PBEsol gives Pb1 S4 Zn3 [Pm-3m, cubic] a unit cell volume of 146.7 Å³ and a number of formula units Z of 1.